Task: estimate the r²SCAN+U result for LiCo2O4 (P2/m) (at 600 K).
Answer: median phonon MFP for thermal transport 6.0 nm, median phonon group velocity (heat-carrying modes) 4.8 km s⁻¹ and τ_median of heat-conducting phonons 1.3 ps

Q: What does r²SCAN with HSE06 band edges give for Taᵢ in hexagonal BiTa₇O₁₉ (No. 188) (remark: further charges may be stable)?
A: The ZPL energy for hole capture by the +4 charge state is 3.50 eV, the d_FC (hole capture, initial charge state +4) is 1.04 eV, the avg. phonon energy (h⁺ capture at q = +4) is 72 meV, the lower-bound estimate of the Huang–Rhys parameter S for hole trapping in charge state +4 is 14.4, the ΔE_b (classical, nonradiative hole capture, q = +4) is 1.46 eV and the emission maximum assuming radiative hole capture by a center of charge +4 is 2.46 eV.